Computed values

PET-OMat-S (machine-learned potential) gives Ru2Ni (C2/c) a lowest Γ-point phonon frequency excluding acoustic modes (imaginary reported as negative) of 134.2 cm^-1. r2SCAN+rVV10 predicts that amorphous Si71Ca29 oxynitride with 66% N (remark: a learned potential made the glass) has an average Born dynamical charge of calcium of 2.42 e, an average Born dynamical charge of nitrogen of -2.36 e, an average Born dynamical charge of oxygen of -2.02 e and an average Born dynamical charge of silicon of 3.07 e. r2SCAN+rVV10 gives GaO$_2$H(100) (Pnma) on CaTiO$_3$(100) (Pnma) a work per unit area to separate the interface into two free surfaces of 1.33 J m-2, a minimum distance across the interface d$_{min}$ of 1.68 Å and an interface dipole Δ of 0.995 eV. r2SCAN predicts that Fe$_2$CoGe (P4/mmm, #123) has an atomic volume of 12.2 Å^3/atom. r2SCAN gives Sr$_2$RhZn$_3$Ge$_4$ (P$\bar{4}$m2, #115) a position of the reflectivity dip of 560 nm and a R$_{min}$ at the reflectivity dip of 46 %. WC gives MgMn$_2$C (R3m, #160) an enthalpy of formation of -0.03 eV per atom. HSE06 + SOC gives holes in ScGaF6 (Fm-3m) a largest ratio of power factor to scattering time at 300 K of 37 ×10¹⁰ W/(m K² s), a largest ratio of power factor to scattering time at 600 K of 52 ×10¹⁰ W/(m K² s) and a largest ratio of power factor to scattering time at 900 K of 57 ×10¹⁰ W/(m K² s). r2SCAN predicts that diffusion of interstitial argon in zinc-blende BAs (q = 0) (remark: this method missed its lab check) has an activation energy for 3D migration of 1.81 eV. HSE06 gives Rb$_3$NaCr$_2$Cl$_9$ (P$\bar{3}$m1, #164) a calculated electronic band gap of 0.50 eV. r2SCAN+U+rVV10 predicts that Tl$_3$In$_3$CrBr$_8$ (C2/m, #12) has an energy offset ΔE to the next same-spin valence band of 0.01 eV. r2SCAN gives K$_2$Co$_3$Se$_4$ (Fmmm, #69) an effective electron mass in the a direction of 1.0 m_e, a m$_e$*[010] of 2.3 m_e and an electron effective mass along [001] of 5.8 m_e. r2SCAN predicts that Ca2RhZrO6 (P21/c) has a Curie point of 69 K, a mean-field ordering temperature of 87 K, a Curie–Weiss temperature of 87 K, a magnon band width of 77 meV, a spin-wave stiffness coefficient of 244 meV Å² and an exchange stiffness A of 0.81 pJ/m. r2SCAN+U+rVV10 predicts that MoH$_2$Br$_6$ (P$\bar{1}$, #2) has a conduction-band effective mass 3° off the ac-plane normal of 0.55 m_e, an electron mass 16° off the a-axis of 7.7 m_e and an electron m* at 16° relative to the a–b plane normal of 8.7 m_e. HSE06 gives TlMgSbBr$_6$ (P312, #149) a lattice parameter a of 7.104 Å, a c-axis length of 7.422 Å, a calculated density of 4.249 g cm⁻³, an average nearest-neighbour interatomic distance of 2.778 Å, a shortest Sb nearest-neighbour distance of 2.808 Å and a longest Sb bond length in the first coordination shell of 2.808 Å. r2SCAN+rVV10 predicts that TiGeTe$_6$ (C2/m, #12) has a calculated Kane energy parameter of the lowest vertical band-to-band transition of 0.94 eV and a calculated absorption onset relative to the band gap of 0.26 eV. r2SCAN gives strontium at the hafnium position paired with sulfur at the oxygen position in baddeleyite-type HfO$_2$ (remark: S_O–Sr_Hf(+4) may not be converged) a charge-state transition level (+4/+2) referenced to the VBM of 0.82 eV.